At the r²SCAN level, parascandolaite (KMgF3) shows a volume of the conventional unit cell (Z = 1) of 63.10 Å³.
At the HSE level, GdV2O4 [#141] shows a volume of the conventional unit cell (Z = 4) of 320.3 Å³ and a volume per atom of 11.44 Å³.
According to r2SCAN+D3(BJ), NbW3S8 [#166] has a cell volume V (hexagonal axes, Z = 3) of 662.4 Å³.
According to GGA-PBEsol, GeSi3 [#26] has a conventional cell volume of 164.9 Å³ and a number of atoms in the cell of 8.
According to r²SCAN, CaSn3Te4 [Pm-3m] has a volume of the conventional unit cell of 260.1 Å³ and a number of atoms in the cell of 8.
At the PET-OMat-S (machine-learned potential) level, Mo6GeSi2 [#189] shows a unit cell volume (9 atoms) of 134.9 Å³.
At the GGA-PBEsol level, HfGeO4 [#113] shows a volume of the unit cell (Z = 2) of 131.3 Å³.
At the PBE+D3(BJ) level, TaZrS3Te [#156] shows a cell volume (Z = 1) of 127.4 Å³ and a volume per atom of 21.23 Å³.
According to r2SCAN+rVV10, CsCdScTe3 [#63] has a cell volume of 839.3 Å³ and a number of atoms in the cell of 24.
At the r²SCAN level, BaTiW29Al4Ge2B32 [#8] shows a unit cell volume of 1554 Å³ and a number of atoms in the cell of 138.
At the r²SCAN level, Al6B [#164] shows a conventional cell volume of 415.5 Å³ and a number of formula units Z of 4.
At the DFT-LDA level, NbW5 [#12] shows a cell volume of 188.1 Å³ and a number of formula units Z of 2.